DFT results

[r²SCAN+rVV10] ordered HgSe0.5S0.5 (I-42d): colour CIELAB (L*) = 62, colour CIELAB (a*) = -2, colour CIELAB (b*) = -3, colour CIELAB (C*) = 3
[r2SCAN meta-GGA] ScZrIrAg (F-43m): colour CIELAB (L*) = 71, colour CIELAB (a*) = -1, colour CIELAB (b*) = 12, colour CIELAB (C*) = 12
[r2SCAN meta-GGA] Tm3PbC (Pm-3m): colour CIELAB (L*) = 74, colour CIELAB (a*) = -2, colour CIELAB (b*) = 6, colour CIELAB (C*) = 7
[r2SCAN meta-GGA] Y3PtGa3Ge2 (P-62m): colour CIELAB (L*) = 77, colour CIELAB (a*) = 2, colour CIELAB (b*) = -5, colour CIELAB (C*) = 5
[r2SCAN meta-GGA] SrPd7Sb2P2 (C2/m): colour CIELAB (L*) = 76, colour CIELAB (a*) = 2, colour CIELAB (b*) = 8, colour CIELAB (C*) = 8
[r2SCAN meta-GGA] BaMg2Ag2Ga2 (R-3m): colour CIELAB (L*) = 71, colour CIELAB (a*) = 10, colour CIELAB (b*) = -4, colour CIELAB (C*) = 10
[r2SCAN meta-GGA] ScPtGa (Pnma): colour CIELAB (L*) = 72, colour CIELAB (a*) = 2, colour CIELAB (b*) = 0.00, colour CIELAB (C*) = 2
[r2SCAN meta-GGA] Ba2Pt2InSn3 (Cm): colour CIELAB (L*) = 72, colour CIELAB (a*) = 1, colour CIELAB (b*) = 1, colour CIELAB (C*) = 2
[r2SCAN meta-GGA] Y3As2P (P-3m1): colour CIELAB (L*) = 66, colour CIELAB (a*) = 1, colour CIELAB (b*) = 0.00, colour CIELAB (C*) = 1
[r2SCAN meta-GGA] Ni5Ir2Ga (Fmmm): colour CIELAB (L*) = 85, colour CIELAB (a*) = -1, colour CIELAB (b*) = 3, colour CIELAB (C*) = 3
[r2SCAN meta-GGA] La2YPd4Sn3 (P-4m2): colour CIELAB (L*) = 73, colour CIELAB (a*) = 1, colour CIELAB (b*) = 8, colour CIELAB (C*) = 8
[r2SCAN meta-GGA] LiPdF6 (R-3): colour CIELAB (L*) = 31, colour CIELAB (a*) = 10, colour CIELAB (b*) = -13, colour CIELAB (C*) = 16